Q: What does r2SCAN give for FeN₂Sr₂ (P-1, no. 2)?
A: The elastic constant (C45) is 3.9 GPa, the elastic constant (C46) is 0.9 GPa and the elastic constant (C56) is -2.7 GPa.

Q: What does r2SCAN give for Ca₂GaPd₂ (Immm, no. 71)?
A: The bulk modulus is 68 GPa.

Task: estimate the M11 result for BCK (P6₃/mmc, no. 194).
Answer: calculated smallest direct gap 5.426 eV

Task: estimate the r2SCAN shifted to the HSE06 gap + SOC result for I₆Li₃Lu (C2, no. 5).
Answer: refractive index at 589 nm (nearly perpendicular to the ab plane) 2.10, refractive index at 589 nm (at 9° from a) 2.11 and refractive index at 589 nm (along b) 2.11